monoclinic Dy$_{4}$B$_{6}$O$_{15}$ in C2/c, 600 K
functional: DFT-r2SCAN
κ$_{L}$: 2.7 W m⁻¹ K⁻¹
isotopically pure lattice thermal conductivity: 2.7 W m⁻¹ K⁻¹
κ$_{lat}$ (grain size 100 nm): 2.4 W m⁻¹ K⁻¹
lattice thermal diffusivity α$_{L}$: 0.73 mm²/s
isochoric heat capacity Cv: 3.66 MJ/(m³ K)
specific-heat-weighted anharmonic phonon linewidth in percent of frequency: 3.3